Task: estimate the hybrid DFT (HSE06) result for sodium zinc phosphate (I-4, No. 82).
Answer: calculated Eg^dir 6.56 eV and calculated Eg^SOC 6.00 eV

Q: What does hybrid DFT (HSE06) give for CaNb2S4 (Pbcm, No. 57)?
A: The calculated Eg^dir is 1.50 eV and the calculated Eg^SOC is 1.11 eV.